With PW91, we obtain for Ir a unit cell volume (4 atoms) of 58.63 Å³ and a volume per atom of 14.66 Å³.
Calculations on AuSnSb in No. 198 with r²SCAN yield a unit cell volume of 299.0 Å³, a number of atoms in the cell of 12 and a volume per atom of 24.92 Å³.
With r2SCAN+rVV10, we obtain for SrSn2GeSe4 in Pm a unit cell volume (8 atoms) of 209.7 Å³.
Calculations on NaHf2Te4 in No. 10 with r2SCAN+rVV10 yield a unit cell volume of 213.1 Å³ and a number of formula units Z of 1.